Simulation summary

Within MS2, YCo3B2 in P6/mmm is found to have a spin moment per Co atom of 0.60 μ_B.